Calculated properties

Formula; Space group; Theory; Cell volume V (hexagonal axes, Z = 3) [Å³]
HfCr2C2; R-3m; r²SCAN; 163.7